orthorhombic Sr2TbCu2GaO7 (space group Ima2), at 300 kelvin by r²SCAN -> grain-interior phonon thermal conductivity parallel to a at 100 nm grain size 1.6 W/m-K, lattice thermal conductivity along the b axis within a single 100 nm grain 2.9 W/m-K, lattice thermal conductivity along the c axis within a single 100 nm grain 3.4 W/m-K
rhombohedral barium thallium niobium oxide Ba2TlNbO6 (space group R-3), uniaxial strain ∥ [0001]: -0.8% by GGA-PBEsol -> average electron effective mass 0.37 m_e
a-Hf21.6Al19.9O29.2N29.2 by r²SCAN+rVV10 (remark: a learned potential made the glass) -> mass density (ρ) 7.28 g/cm³
W2Mo (space group Cmcm) by MACE-MPA-0 (machine-learned potential) -> lowest zone-centre optic mode frequency (negative when imaginary) 120.0 cm^-1
Rb3NaU3S8 (space group R-3m) by r²SCAN+rVV10 -> net magnetic moment μ 0.40 μB/atom
monoclinic niobium oxide Nb6O13 (space group C2/m) by HSE -> calculated band-gap energy 0.00 eV
orthorhombic strontium calcium gallium silicide SrCa2Ga2Si2 (space group Immm) by r²SCAN -> daylight transmission at 10 nm thickness 29 %, spectral width of the hyperbolic regime 0.41 eV, interband ε_2 averaged over 800–2500 nm 8.8
Mn3Co/amorphous Al2O3 gate stack by r²SCAN (remark: a learned potential made the glass) -> separated-electrode WF 4.356 eV, unrelaxed W_ad 2.074 J m⁻²
monoclinic InAl2GaN3As (space group Pm) by HLE17 -> near-Fermi-level density of states (DOS, window half-width ≈ 0.2 eV) 0.052 states/eV per atom
HfFeAl (space group P-62m) by r²SCAN -> Curie temperature 527 K, T_MFA 695 K, Weiss constant θ -453 K, spin wave (SW) bandwidth W_SW 386 meV
cubic ordered Ga0.25Al0.75As (space group P-43m), Fe substitutional on Ga, at the chemical potential limit most favorable to the defect by r²SCAN with HSE06 band edges -> E_f(q = +2, E_F = E_VBM) 1.92 eV, E_f(q = +1, E_F = E_VBM) 1.26 eV, E_f(q = 0, E_F = E_VBM) 1.03 eV, E_f(q = -1, E_F = E_VBM) 2.08 eV, E_f(q = -2, E_F = E_VBM) 4.34 eV
hexagonal zinc beryllium telluride ZnBe2Te3 (space group P61) by HSE -> calculated band-gap energy 2.79 eV